With r²SCAN, we obtain for NiCo5 (10-11) in P-62m (half a layer of Co termination above Co, Co and Ni) a surface energy γ of 2.74 J m-2.

Calculations on the (103) surface of Mo5B3 in I4/mcm with r²SCAN yield a surface energy γ of 3.27 J m-2.

Calculations on lacunar spinel V4GeSe8 (001) (5.0 Å thick film) with r²SCAN (remark: doubtful: it includes the strain energy of another functional's geometry) yield a surface energy γ of 0.25 J m-2.

Calculations on BiIn2Ba5 (001) in I4/mcm (half a layer of Bi termination above 2 Ba) with r²SCAN yield a surface energy γ of 0.36 J m-2.

With AM05, we obtain for the (100) surface of NbSn2 in I4/mmm (9.1 Å film) (remark: doubtful: it includes the strain energy of another functional's geometry) a surface energy γ of 1.72 J m-2.

Calculations on Ga4InCuSe8 (103) in P-42m (Se termination above Se and Ga) with r²SCAN+rVV10 yield a surface energy γ of 0.65 J m-2.

With r²SCAN+SOC, we obtain for half-Heusler PbPtHf (110) (6.8 Å thick film) (remark: doubtful: it includes the strain energy of another functional's geometry) a surface energy γ of 1.64 J m-2.

Calculations on In8RuP7F48 (110) in P-1 with r²SCAN yield a surface energy γ of 0.07 J m-2.

With r²SCAN, we obtain for Al2Co (331) in Fm-3m (without spin polarization) a surface energy γ of 1.70 J m-2.

With r²SCAN, we obtain for chalcopyrite SnMgAs2 (101) in I-42d a surface energy γ of 0.73 J m-2.

Calculations on Pd3Ca2Sb (10-10) in P63/mmc (14.5 Å thick film) with HSE12s (remark: doubtful: it includes the strain energy of another functional's geometry) yield a surface energy γ of 0.88 J m-2.

Calculations on Zn2BaSb2 (100) in P4/nmm (5.0 Å thick film) with HSE (remark: doubtful: it includes the strain energy of another functional's geometry) yield a surface energy γ of 0.39 J m-2.

With r²SCAN+rVV10, we obtain for In2BaP2 (10-10) in P63/mmc (In (out of InP) termination above P (out of InP) and Ba) a surface energy γ of 0.77 J m-2.

With r²SCAN, we obtain for the (011) surface of BaSe2O5 in P21/c (ending in half a plane of O over Se, O, O, Se, half a plane of O and O) a surface energy γ of 0.30 J m-2.

Calculations on SbTe3 (112) in P4/mmm with r²SCAN+rVV10 yield a surface energy γ of 0.36 J m-2.

Calculations on Be2B3C2N7 (001) in Cm with r²SCAN+rVV10 yield a surface energy γ of 0.21 J m-2.

Calculations on Cd4Mg7Ag2I18Br6 (11-20) in P312 with r²SCAN+rVV10 yield a surface energy γ of 0.30 J m-2.

With r²SCAN, we obtain for the (100) surface of Pt5Si3 in Pbam a surface energy γ of 1.27 J m-2.

With r²SCAN, we obtain for CoFe5 (131) in Cmmm a surface energy γ of 2.60 J m-2.

Calculations on AuCd-type IrMo (001) (Ir termination above Mo) with r²SCAN yield a surface energy γ of 2.62 J m-2.

With r²SCAN+rVV10, we obtain for the (010) surface of Tl4In2Se5 in Pna21 a surface energy γ of 0.39 J m-2.

Calculations on Al2PtIrLa (101) in P4/nmm (La termination above IrAl) with r²SCAN yield a surface energy γ of 1.56 J m-2.

Calculations on AuUCsTe3 (110) in Cmcm (12.5 Å thick film) with r²SCAN (remark: doubtful: it includes the strain energy of another functional's geometry) yield a surface energy γ of 0.33 J m-2.

With r²SCAN, we obtain for Ga2SiO5 (001) in P-1 a surface energy γ of 0.95 J m-2.

Calculations on LaSO (110) in Cmce (8.0 Å thick film) with r²SCAN yield a surface energy γ of 0.98 J m-2.

Calculations on HfTe4 (210) in P4/mcc with r²SCAN+rVV10 yield a surface energy γ of 0.39 J m-2.

With r²SCAN+rVV10, we obtain for TlCs2P7 (010) in Cm a surface energy γ of 0.22 J m-2.

Calculations on orthorhombic NbCaO3 (100) with r²SCAN yield a surface energy γ of 1.43 J m-2.

Calculations on Ni4Nb9Ge (100) in I4/mcm (half a layer of NbGe termination above Nb) with r²SCAN yield a surface energy γ of 2.72 J m-2.

With r²SCAN, we obtain for Nb2Zr2C3 (101) in C2/m a surface energy γ of 2.14 J m-2.

With r²SCAN, we obtain for the (100) surface of BeGeAs2 in I-42d a surface energy γ of 0.98 J m-2.

With r²SCAN, we obtain for GaV3Si5 (11-20) in P3121 a surface energy γ of 2.23 J m-2.